With PBEsol, we obtain for anti-post-perovskite V<sub>3</sub>PN a resistivity at 300 K of a square wire 8 nm wide of 59.7 μΩ cm.
With PBEsol, we obtain for alpha-ThSi2-type LaSi2 in I41/amd a resistivity at 300 K of a square wire 8 nm wide of 33.3 μΩ cm.